Computed values

At the r2SCAN meta-GGA level, Rh₂Ca₃Ge₄ (C2/m, #12) shows a nearest neighbours (Rh–Ge) of 2.42 Å and a nearest neighbours (Ca–Ge) of 3.05 Å.

At the r2SCAN meta-GGA level, Ta2Ga (I4/mcm) shows a nearest neighbours (Ga–Ga) of 2.55 Å and a nearest neighbours (Ta–Ga) of 2.69 Å.